Calculated properties

[r2SCAN] antiperovskite AsMg₃N (Pm-3m): M_tot per f.u. = 0.00 μB
[PBEsol] Zr5Pb3Po (P63/mcm): M_tot per f.u. = 0.00 μB
[PBEsol] ErLuV2O8 (I-4) (remark: another spin order may be lower): M_tot per f.u. = 3.0 μB
[r2SCAN+rVV10] AgBiBr₄ (P2/c): M_tot per f.u. = 0.00 μB